Calculated properties

PET-OMat-S (machine-learned potential) predicts that ScRu2 [P63/mmc, No. 194] has a cell volume (12 atoms) of 196.9 Å³.
DFT (PBEsol) predicts that CaCu5 [P6/mmm, No. 191] has a cell volume (6 atoms) of 87.30 Å³ and a volume per atom of 14.55 Å³.
PET-OMat-S (machine-learned potential) predicts that Ta4CoP [I422, No. 97] has a cell volume of 186.8 Å³ and a number of formula units Z of 2.
r2SCAN+rVV10 predicts that C5H9N3S [P-1, No. 2] has a cell volume (36 atoms) of 351.4 Å³.
BLYP predicts that ZnSnF6 [R-3, No. 148] has a cell volume (hexagonal axes, 24 atoms) of 343.1 Å³.
PET-OMat-S (machine-learned potential) gives Pb2SnGeCl8 [P2/m, No. 10] a cell volume of 332.8 Å³ and a number of atoms in the cell of 12.
DFT (LDA) gives Ga2Se2Te [R-3m, No. 166] a cell volume (hexagonal axes) of 336.3 Å³ and a number of formula units Z of 3.
hybrid DFT (HSE06) predicts that LiMg3GaO5 [Cm, No. 8] has a cell volume (Z = 2) of 180.2 Å³.
r2SCAN+rVV10 predicts that Cs3Dy3PaS8 [R-3m] has a cell volume (hexagonal axes) of 1373 Å³, a number of atoms in the cell of 45 and a volume per atom of 30.51 Å³.
PET-OMat-S (machine-learned potential) gives Ti2TaRh6Pt3 [Pmm2, No. 25] a cell volume (12 atoms) of 176.9 Å³.
hybrid DFT (HSE06) predicts that Ti4In3 [P6/mmm, No. 191] has a cell volume of 132.1 Å³ and a number of atoms in the cell of 7.
PET-OMAD-S (machine-learned potential) gives NiAs-type PtBi a cell volume of 90.34 Å³, a number of atoms in the cell of 4 and a volume per atom of 22.58 Å³.
DFT (r2SCAN) predicts that Nd2Th3O9 [I-4m2, No. 119] has a cell volume (28 atoms) of 441.3 Å³.
MACE-MPA-0 (machine-learned potential) gives HfFe5Sn2Ge2 [Cm, No. 8] a cell volume of 323.5 Å³ and a number of atoms in the cell of 20.
DFT (PBEsol) predicts that Rh3In2S2 shandite has a cell volume (hexagonal axes) of 365.5 Å³ and a number of atoms in the cell of 21.
DFT (PBEsol) gives GeO2 [I41/amd, No. 141] a cell volume of 126.2 Å³ and a number of formula units Z of 4.
r2SCAN+rVV10 gives CaIr2Ge2 [I4/mmm, No. 139] a cell volume (Z = 2) of 177.2 Å³.
DFT (r2SCAN) gives Rh2GaAl [Fm-3m] a cell volume of 213.6 Å³ and a number of atoms in the cell of 16.
DFT (PBE) predicts that Cr3P3N8 [R-3m, No. 166] has a cell volume (hexagonal axes, Z = 3) of 363.7 Å³.
hybrid DFT (HSE06) gives KInO2 [P63/mmc, No. 194] a cell volume of 115.8 Å³ and a number of formula units Z of 2.
DFT (PBEsol) gives ordered Sn0.5Si0.5O2 [C2/m, No. 12] a cell volume (48 atoms) of 478.2 Å³ and a volume per atom of 9.963 Å³.
DFT (PBEsol) gives GeSc2Te4 [R-3m, No. 166] a cell volume (hexagonal axes, Z = 3) of 606.0 Å³.
vdW-DF-cx predicts that ordered Ga0.5Al0.5Sb [Cm, No. 8] has a cell volume of 713.3 Å³ and a number of atoms in the cell of 24.
LAK gives SnC7 [P-43m] a cell volume of 66.28 Å³ and a number of atoms in the cell of 8.
DFT (PBEsol) predicts that NaLa2TaS4O2 [P1] has a cell volume (Z = 1) of 208.6 Å³ and a volume per atom of 20.86 Å³.
DFT (r2SCAN) gives Ti3In2N2 [P-3m1, No. 164] a cell volume (7 atoms) of 99.47 Å³.
MACE-MPA-0 (machine-learned potential) gives MoFe2B4 [Immm, No. 71] a cell volume of 114.7 Å³ and a number of formula units Z of 2.
DFT (r2SCAN) gives Bi3NiGe2Sb3O18 [P321, No. 150] a cell volume (27 atoms) of 340.5 Å³.
DFT (r2SCAN) predicts that BaUSiO6 [P42/m, No. 84] has a cell volume of 298.3 Å³ and a number of formula units Z of 2.
DFT (PBEsol) predicts that Sc4Si2N [I4/mmm, No. 139] has a cell volume (Z = 2) of 246.9 Å³.
DFT (LDA) predicts that Rb4HI3 [Pm-3m, No. 221] has a cell volume of 340.0 Å³ and a number of formula units Z of 1.
BEEF-vdW gives BaLaCu2Ge2 [P4mm] a cell volume of 146.0 Å³, a number of formula units Z of 1 and a volume per atom of 24.34 Å³.